## a-Co–Zr (81 at.% Co and 19 at.% Zr)
r²SCAN results
remark: a learned potential made the glass
lattice vibrational entropy at room temperature: 3.88 k_B per atom
ZPE: 32.8 meV per atom

## Ta2Nb2S7Se (space group P3m1, no. 156)
PBEsol+DMFT results
linear specific heat coefficient γ: 19.84 mJ/(mol K²)

## ordered Sr0.5Ca0.5Zn2 (space group F-43m, no. 216)
r²SCAN results
energy above the convex hull: 69 meV per atom
energy of cohesion: 1.84 eV per atom
total density of states (TDOS) at EF: 0.58 per eV per atom
bare linear specific-heat coefficient γb: 4.14 mJ/(mol K²)
theoretical density: 5.14 g/cm^3

## Ti2TaZnC (space group P4/mmm, no. 123)
r²SCAN results
energy above the convex hull: 122 meV per atom
energy of cohesion: 5.71 eV per atom
total density of states (TDOS) at EF: 0.67 per eV per atom
bare linear specific-heat coefficient γb: 7.90 mJ/(mol K²)
theoretical density: 8.07 g/cm^3
E_form (SOC): -0.426 eV per atom

## Sc2InIrO8 (space group Cmmm, no. 65)
r²SCAN results
CV at 50 K: 30 J/(mol K)
CV at 100 K: 90 J/(mol K)
CV at 200 K: 180 J/(mol K)
CV at 298 K: 229 J/(mol K)
CV at 600 K: 277 J/(mol K)
CV at 1000 K: 292 J/(mol K)

## Ta6WFe5 (space group Cmmm, no. 65)
r²SCAN results
energy above the convex hull: 68 meV per atom
energy of cohesion: 6.61 eV per atom
total density of states (TDOS) at EF: 0.67 per eV per atom
bare linear specific-heat coefficient γb: 18.8 mJ/(mol K²)
theoretical density: 14.47 g/cm^3
E_form (SOC): -0.037 eV per atom

## AgZnPdF6 (space group C2/c)
r²SCAN results
S_vib at 50 K: 31.5 J/(mol K)
S_vib at 100 K: 86.4 J/(mol K)
S_vib at 200 K: 185.4 J/(mol K)
S_vib at 298 K: 260.1 J/(mol K)
S_vib at 600 K: 405.9 J/(mol K)
S_vib at 1000 K: 518.4 J/(mol K)

## Zr2RhAu (space group P4/mmm, no. 123)
r²SCAN results
energy above the convex hull: 98 meV per atom
energy of cohesion: 5.70 eV per atom
total density of states (TDOS) at EF: 0.78 per eV per atom
bare linear specific-heat coefficient γb: 7.36 mJ/(mol K²)
theoretical density: 10.71 g/cm^3
E_form (SOC): -0.655 eV per atom

## Zr4AlAs (space group P4/mcc, no. 124)
r²SCAN results
energy above the convex hull: 50 meV per atom
energy of cohesion: 5.58 eV per atom
total density of states (TDOS) at EF: 0.53 per eV per atom
bare linear specific-heat coefficient γb: 7.50 mJ/(mol K²)
theoretical density: 6.36 g/cm^3

## Rh4Ga21 (space group Cmce, no. 64)
r²SCAN results
energy above the convex hull: 0.0 meV per atom
energy of cohesion: 3.56 eV per atom
total density of states (TDOS) at EF: 0.23 per eV per atom
bare linear specific-heat coefficient γb: 13.2 mJ/(mol K²)
theoretical density: 7.47 g/cm^3

## Ru2B3 (space group P63/mmc, no. 194), [11-20]–[0001] shear strain: +2.25%
PBEsol+DMFT results
linear specific heat coefficient γ: 2.555 mJ/(mol K²)

## PdPtCuGe (space group F-43m, no. 216)
r²SCAN results
energy above the convex hull: 107 meV per atom
energy of cohesion: 4.67 eV per atom
total density of states (TDOS) at EF: 0.45 per eV per atom
bare linear specific-heat coefficient γb: 4.28 mJ/(mol K²)
theoretical density: 12.95 g/cm^3
E_form (SOC): -0.263 eV per atom

## Cu3Fe4AmO12 (space group Im-3, no. 204)
r²SCAN+U results
energy above the convex hull: 43 meV per atom
total density of states (TDOS) at EF: 0.61 per eV per atom
bare linear specific-heat coefficient γb: 28.8 mJ/(mol K²)
theoretical density: 6.98 g/cm^3
E_form (SOC): -1.566 eV per atom

## Y2BiSbO8 (space group Cmmm, no. 65)
r²SCAN results
lowest zone-centre optic mode frequency (negative when imaginary): 86.80 cm⁻¹
direction-averaged CLTE at room temperature: 3.469 ppm/K
Grüneisen constant γ at room temperature: 0.697
Cp(300 K): 234.5 J/(mol K)
entropy at 298.15 K: 240.8 J/(mol K)

## CmSbS (space group P4/nmm)
r²SCAN results
energy above the convex hull: 18 meV per atom
energy of cohesion: 4.65 eV per atom
total density of states (TDOS) at EF: 0.07 per eV per atom
bare linear specific-heat coefficient γb: 0.20 ×10⁻⁴ k_B/K per atom
theoretical density: 8.97 g/cm^3
total magnetic moment: 0.00 μB per formula unit

## Li2Cd2O3 (space group R-3m, no. 166)
r²SCAN, harmonic, at constant volume results
molar heat capacity at constant volume at 298 K (harmonic, r²SCAN): 141.4 J/(mol K)

## Rb2Np3RuO12 (space group R-3m)
r²SCAN results
energy above the convex hull: 55 meV per atom
energy of cohesion: 5.62 eV per atom
total density of states (TDOS) at EF: 0.08 per eV per atom
bare linear specific-heat coefficient γb: 3.6 mJ/(mol K²)
theoretical density: 6.25 g/cm^3
E_form (SOC): -2.613 eV per atom

## Ca3CrN3 (space group Cmcm)
r²SCAN results
CV at 50 K: 16.1 J/(mol K)
CV at 100 K: 60.9 J/(mol K)
CV at 200 K: 116.9 J/(mol K)
CV at 298 K: 140.7 J/(mol K)
CV at 600 K: 164.5 J/(mol K)
CV at 1000 K: 170.8 J/(mol K)

## double perovskite Cs2NaFeCl6 (space group Fm-3m)
r²SCAN+U+rVV10 results
CV at 50 K: 103 J/(mol K)
CV at 100 K: 179 J/(mol K)
CV at 200 K: 226 J/(mol K)
CV at 298 K: 238 J/(mol K)
CV at 600 K: 247 J/(mol K)
CV at 1000 K: 248 J/(mol K)

## TiRhSi (space group Pnma, no. 62)
r²SCAN results
S_vib at 50 K: 4.2 J/(mol K)
S_vib at 100 K: 19.8 J/(mol K)
S_vib at 200 K: 52.5 J/(mol K)
S_vib at 298 K: 77.4 J/(mol K)
S_vib at 600 K: 126.3 J/(mol K)
S_vib at 1000 K: 163.8 J/(mol K)

## Sr2RhHfO6 (space group Fm-3m)
r²SCAN results
energy above the convex hull: 9 meV per atom
energy of cohesion: 5.99 eV per atom
total density of states (TDOS) at EF: 0.33 per eV per atom
bare linear specific-heat coefficient γb: 7.7 mJ/(mol K²)
theoretical density: 7.12 g/cm^3
E_form (SOC): -2.745 eV per atom

## melt-quenched amorphous titanium niobium aluminum lanthanum oxide (Nb/(Ti+Nb+Al+La) = 0.19, Al/(Ti+Nb+Al+La) = 0.14, La/(Ti+Nb+Al+La) = 0.09)
r²SCAN+rVV10 results
remark: a learned potential made the glass
lattice vibrational entropy at room temperature: 2.10 k_B per atom
ZPE: 74.8 meV per atom

## Hf2Ti3Bi2 (space group C2/m, no. 12)
r²SCAN results
energy above the convex hull: 20 meV per atom
energy of cohesion: 4.66 eV per atom
total density of states (TDOS) at EF: 0.50 per eV per atom
bare linear specific-heat coefficient γb: 8.26 mJ/(mol K²)
theoretical density: 10.19 g/cm^3
E_form (SOC): -0.158 eV per atom

## La2MgSn (space group P4/mmm, no. 123)
r²SCAN results
energy above the convex hull: 71 meV per atom
energy of cohesion: 3.74 eV per atom
total density of states (TDOS) at EF: 0.64 per eV per atom
bare linear specific-heat coefficient γb: 6.00 mJ/(mol K²)
theoretical density: 5.73 g/cm^3
E_form (SOC): -0.536 eV per atom